Task: estimate the HSE06 result for intermetallic TaAl5 (R32).
Answer: volume of the unit cell (hexagonal axes) 290.3 Å³, number of formula units Z 3 and volume per atom 16.13 Å³

Task: estimate the r2SCAN result for matlockite-type bismuth(III) oxybromide.
Answer: volume of the unit cell 131.6 Å³, number of atoms in the cell 6 and volume per atom 21.93 Å³

Q: What does MACE-MPA-0 (machine-learned potential) give for wurtzite cadmium(II) selenide (P6_3mc)?
A: The volume of the unit cell (Z = 2) is 121.2 Å³ and the volume per atom is 30.30 Å³.

Q: What does PBEsol give for zinc cobalt germanide (ZnCo3Ge2) (P6/mmm)?
A: The volume of the unit cell (Z = 1) is 80.56 Å³.